BaLaGaO4 (P2_12_12_1), at 300 K; r2SCAN meta-GGA; median MFP of heat-carrying phonons 26 nm; median vg of heat-carrying phonons 2.4 km s⁻¹; median lifetime of heat-carrying phonons 8.7 ps
α-SnS, at 300 K; r2SCAN+rVV10; median MFP of heat-carrying phonons 13 nm; median vg of heat-carrying phonons 1.5 km s⁻¹; median lifetime of heat-carrying phonons 8.9 ps
Gd3NiAlS7 (P6_3), at 600 K; r2SCAN meta-GGA; median MFP of heat-carrying phonons 19 nm; median vg of heat-carrying phonons 2.2 km s⁻¹; median lifetime of heat-carrying phonons 8.0 ps
huntite-type DyAl3(BO3)4, at 600 K; r2SCAN meta-GGA; median MFP of heat-carrying phonons 8.6 nm; median vg of heat-carrying phonons 3.2 km s⁻¹; median lifetime of heat-carrying phonons 2.2 ps